{"compound": "AgNa₂SbCl₆", "space_group": "R3, rhombohedral", "method": "r2SCAN+rVV10", "energy separation between the two highest valence bands [eV]": 0.66}
{"compound": "BiGaCsH", "space_group": "P3m1, trigonal", "method": "r2SCAN+rVV10", "energy separation between the two highest valence bands [eV]": 0.00}
{"compound": "Pb₄O₉P₂", "space_group": "P2₁/c, monoclinic", "method": "r²SCAN", "energy separation between the two highest valence bands [eV]": 0.00}
{"compound": "InK₂RbCl₄", "space_group": "P2/m, monoclinic", "method": "r2SCAN+rVV10", "energy separation between the two highest valence bands [eV]": 1.63}
{"compound": "Rb₂SeCl₄", "space_group": "I4/mmm, tetragonal", "method": "r2SCAN+rVV10", "energy separation between the two highest valence bands [eV]": 1.06}
{"compound": "K₃Sb₇O₉S₃", "space_group": "P6₃, hexagonal", "method": "r²SCAN", "energy separation between the two highest valence bands [eV]": 0.00}
{"compound": "Sn₃KAs₃", "space_group": "Pnma, orthorhombic", "method": "r2SCAN+rVV10", "energy separation between the two highest valence bands [eV]": 0.25}
{"compound": "C₁₈H₁₆BrNO₂", "space_group": "P-1, triclinic", "method": "r2SCAN+rVV10", "energy separation between the two highest valence bands [eV]": 0.00}